Calculated properties

Ca3FeRuO8 [R3m]; PBEsol (remark: doubtful); cell volume V (hexagonal axes, 39 atoms): 495.8 Å³; volume per atom: 12.71 Å³
HfSnS3 [Pnma]; r2SCAN+rVV10; cell volume V (Z = 4): 473.6 Å³; volume per atom: 23.68 Å³
Ba2GaBiO6 [Fm-3m]; r2SCAN; cell volume V: 559.0 Å³; number of formula units Z: 4
InGaTe2 [R3m]; PBEsol+D3(BJ); cell volume V (hexagonal axes): 360.3 Å³; number of formula units Z: 3
MnOs2O6 [P42/mnm]; HSE06; cell volume V (18 atoms): 190.6 Å³
Ni7Al3 [C2/m]; r2SCAN+rVV10; cell volume V (Z = 2): 220.4 Å³; volume per atom: 11.02 Å³
HfPd2 [I4/mmm]; r2SCAN; cell volume V: 101.0 Å³; number of atoms in the cell: 6
Zr3WCoRuSi3 [Pm]; PBE; cell volume V (Z = 1): 143.3 Å³